DFT results

| Compound | Symmetry | Functional | Calculated bandgap energy [eV] |
|---|---|---|---|
| ScSbS3 | P21/m | an optimally tuned hybrid with spin-orbit coupling | 1.5 |
| trigonal CLaN<sub>2</sub>O<sub>2</sub>Sc | P3m1, trigonal | hybrid DFT (HSE06) | 4.8 |
| tetragonal C<sub>6</sub>H<sub>4</sub>MoN<sub>6</sub>O<sub>8</sub>Zn<sub>2</sub> | I-42m, tetragonal | hybrid DFT (HSE06) | 3.5 |
| tetragonal AcO<sub>8</sub>TlW<sub>2</sub> | I-4, tetragonal | hybrid DFT (HSE06) | 4.5 |